Simulation summary

Within r²SCAN+rVV10, amorphous SnO2-Ga2O3-In2O3 (molar ratio 69.3:16.3:14.4) (remark: a learned potential made the glass) is found to have a lattice vibrational entropy at 300 K of 2.42 k_B per atom and a zero-point vibrational energy (ZPVE) of 67.6 meV atom⁻¹.

Within r²SCAN+rVV10, amorphous ZnO-In2O3-SnO2 (molar ratio 83.9:7.5:8.6) (remark: a learned potential made the glass) is found to have a lattice vibrational entropy at 300 K of 2.80 k_B per atom and a zero-point vibrational energy (ZPVE) of 58.5 meV atom⁻¹.

Within r²SCAN+rVV10, amorphous B55Ca45 oxide (remark: a learned potential made the glass) is found to have a lattice vibrational entropy at 300 K of 1.94 k_B per atom and a zero-point vibrational energy (ZPVE) of 101 meV atom⁻¹.

amorphous Sn50Ge30Zn20 oxide was studied in r²SCAN+rVV10 (remark: a learned potential made the glass), where its lattice vibrational entropy at 300 K equals 2.36 k_B per atom and its zero-point vibrational energy (ZPVE) equals 70.6 meV atom⁻¹.

Within r²SCAN, amorphous W70Ti11Si19 (at.%) (remark: a learned potential made the glass; some cells are partly ordered) is found to have a lattice vibrational entropy at 300 K of 3.98 k_B per atom and a zero-point vibrational energy (ZPVE) of 34.1 meV atom⁻¹.

Within r²SCAN, amorphous Ni63Al29Ta8 (at.%) (remark: a learned potential made the glass; some cells are partly ordered) is found to have a lattice vibrational entropy at 300 K of 3.44 k_B per atom and a zero-point vibrational energy (ZPVE) of 39.9 meV atom⁻¹.

Within r²SCAN+rVV10, amorphous SiO2–B2O3–Li2O (88.3 mol% SiO2, 6.1 mol% B2O3, 5.6 mol% Li2O) (remark: a learned potential made the glass) is found to have a lattice vibrational entropy at 300 K of 1.71 k_B per atom and a zero-point vibrational energy (ZPVE) of 105 meV atom⁻¹.

amorphous In5Ge36Se59 (at.%) was studied in r²SCAN+rVV10 (remark: a learned potential made the glass), where its lattice vibrational entropy at 300 K equals 4.82 k_B per atom and its zero-point vibrational energy (ZPVE) equals 27.0 meV atom⁻¹.

Within r²SCAN+rVV10, amorphous Ge49Se51 (at.%) (remark: a learned potential made the glass) is found to have a lattice vibrational entropy at 300 K of 4.82 k_B per atom and a zero-point vibrational energy (ZPVE) of 26.3 meV atom⁻¹.

Within r²SCAN+rVV10, amorphous SiO2–P2O5–CaO (76.1 mol% SiO2, 8.7 mol% P2O5, 15.2 mol% CaO) (remark: a learned potential made the glass; the cells have voids) is found to have a lattice vibrational entropy at 300 K of 1.82 k_B per atom and a zero-point vibrational energy (ZPVE) of 100 meV atom⁻¹.

Within r²SCAN+rVV10, amorphous SiO2–Al2O3–B2O3 (88.3 mol% SiO2, 6.1 mol% Al2O3, 5.6 mol% B2O3) (remark: a learned potential made the glass; the cells have voids) is found to have a lattice vibrational entropy at 300 K of 1.70 k_B per atom and a zero-point vibrational energy (ZPVE) of 106 meV atom⁻¹.

Within r²SCAN+rVV10, amorphous Ge5Se63S32 (at.%) (remark: a learned potential made the glass) is found to have a lattice vibrational entropy at 300 K of 4.85 k_B per atom and a zero-point vibrational energy (ZPVE) of 30.8 meV atom⁻¹.

amorphous Ge21As22Se51S6 (at.%) was studied in r²SCAN+rVV10 (remark: a learned potential made the glass), where its lattice vibrational entropy at 300 K equals 4.73 k_B per atom and its zero-point vibrational energy (ZPVE) equals 29.0 meV atom⁻¹.

amorphous Ta2O5–TeO2 (29 mol% Ta2O5, 71 mol% TeO2) was studied in r²SCAN+rVV10 (remark: a learned potential made the glass), where its lattice vibrational entropy at 300 K equals 2.67 k_B per atom and its zero-point vibrational energy (ZPVE) equals 66.8 meV atom⁻¹.

amorphous TiO2–Nb2O5–Bi2O3 (85.1 mol% TiO2, 11.5 mol% Nb2O5, 3.4 mol% Bi2O3) was studied in r²SCAN+rVV10 (remark: a learned potential made the glass), where its lattice vibrational entropy at 300 K equals 2.16 k_B per atom and its zero-point vibrational energy (ZPVE) equals 72.9 meV atom⁻¹.

amorphous Co73B27 (at.%) was studied in r²SCAN (remark: a learned potential made the glass), where its lattice vibrational entropy at 300 K equals 2.84 k_B per atom and its zero-point vibrational energy (ZPVE) equals 52.8 meV atom⁻¹.

amorphous Ta2O5–TiO2 (69.5 mol% Ta2O5, 30.5 mol% TiO2) was studied in r²SCAN+rVV10 (remark: a learned potential made the glass), where its lattice vibrational entropy at 300 K equals 2.39 k_B per atom and its zero-point vibrational energy (ZPVE) equals 72.4 meV atom⁻¹.

amorphous Co64Ta10B26 (at.%) was studied in r²SCAN (remark: a learned potential made the glass), where its lattice vibrational entropy at 300 K equals 2.93 k_B per atom and its zero-point vibrational energy (ZPVE) equals 52.6 meV atom⁻¹.

amorphous Ta59Lu22Si19 oxide was studied in r²SCAN+rVV10 (remark: a learned potential made the glass), where its lattice vibrational entropy at 300 K equals 2.41 k_B per atom and its zero-point vibrational energy (ZPVE) equals 75.4 meV atom⁻¹.

amorphous In2O3–SnO2–SiO2–WO3 (46 mol% In2O3, 33.6 mol% SnO2, 11.7 mol% SiO2, 8.8 mol% WO3) was studied in r²SCAN+rVV10 (remark: a learned potential made the glass), where its lattice vibrational entropy at 300 K equals 2.54 k_B per atom and its zero-point vibrational energy (ZPVE) equals 67.2 meV atom⁻¹.

amorphous Ge11Si23Te66 (at.%) was studied in r²SCAN+rVV10 (remark: a learned potential made the glass), where its lattice vibrational entropy at 300 K equals 5.17 k_B per atom and its zero-point vibrational energy (ZPVE) equals 27.9 meV atom⁻¹.

Within r²SCAN+rVV10, amorphous C34Si29H19N18 at 2.584 g/cm³ (remark: a learned potential made the glass) is found to have a lattice vibrational entropy at 300 K of 0.992 k_B per atom and a zero-point vibrational energy (ZPVE) of 152 meV atom⁻¹.

amorphous HfO2–Y2O3–La2O3 (86.4 mol% HfO2, 10.2 mol% Y2O3, 3.4 mol% La2O3) was studied in r²SCAN+rVV10 (remark: a learned potential made the glass), where its lattice vibrational entropy at 300 K equals 2.51 k_B per atom and its zero-point vibrational energy (ZPVE) equals 65.1 meV atom⁻¹.

amorphous Hf59Si30Zr11 oxide was studied in r²SCAN+rVV10 (remark: a learned potential made the glass), where its lattice vibrational entropy at 300 K equals 2.20 k_B per atom and its zero-point vibrational energy (ZPVE) equals 78.6 meV atom⁻¹.